Calculated properties

formula; symmetry; system; method; remark; result
MgNb2O6; Pbcn; (100) surface plane, top layer half a plane of Mg, then O, from the bulk band edges; HSE06; -; surface ionization energy 6.29 eV
Cmce KO(110) on I41/amd ThSiO4(100); -; -; r²SCAN+rVV10; -; "work of separation 1.33 J/m²; shortest distance across 2.27 Å; interface dipole -3.22 eV"
Na2CoCuH6; P-3m1; -; r2SCAN; -; "energy above hull 0.0 meV/atom; cohesive energy 2.69 eV/atom; density 2.88 g/cm³"
Ni3PtO; Pm-3m; -; r2SCAN; -; "permittivity at 633 nm (ε1) -6.1; permittivity at 633 nm (ε2) 20"
Li4TaNb3O12; R3; Li-on-Ta antisite defect (LiTa), in the growth regime where the defect forms most readily; r²SCAN with HSE06 band edges; -; "formation energy with Fermi level at valence band top (charge +2) 3.38 eV; formation energy with Fermi level at valence band top (charge +1) 3.22 eV; formation energy with Fermi level at valence band top (charge 0) 5.02 eV; formation energy with Fermi level at valence band top (charge -1) 7.17 eV; formation energy with Fermi level at valence band top (charge -2) 9.75 eV; formation energy with Fermi level at valence band top (charge -3) 11.70 eV"
ScAu3Al; C2/m; -; r2SCAN; -; volume 17.4 Å³/atom
ZrFeRhGa; F-43m; pressurized to 3 GPa; HSE06; -; calculated smallest direct gap 0.869 eV
Pb3P2O8; C2/m; -; rev-vdW-DF2; doubtful: it relaxed to a cell whose proportions differ from the given one's by over 8%; hole mass (harmonic mean over directions) 1.765 m_e
Sc3Co2Pt; P4/mmm; -; r2SCAN; -; "mean Bader basin volume (Sc) 10.6 Å³; mean Bader basin volume (Co) 20.6 Å³; mean Bader basin volume (Pt) 24.9 Å³"
MgHgCd2S4; I-42m; Li on Hg's site; r²SCAN+rVV10 with HSE06 band edges; further charges may be stable; emission width at 300 K (electron capture at charge 0) 0.48 eV
zinc-blende CdTe; F-43m; As on Te's site next to a vacancy of Cd; HSE06; "As_Te–v_Cd(+3) can rearrange into a lower defect; As_Te–v_Cd can rearrange into a lower defect"; net spin moment (charge +3) 0 μB
MnFe6Ga; P-6m2; -; r2SCAN; -; "electrons per atom (filled shells, Mn 3d) 5.5; band centre from the Fermi level (filled shells, Mn 3d) -3.71 eV; electrons per atom (filled shells, Fe 3d) 6.8; band centre from the Fermi level (filled shells, Fe 3d) -2.46 eV; electrons per atom (filled shells, Ga 4s) 1.3; band centre from the Fermi level (filled shells, Ga 4s) -7.58 eV"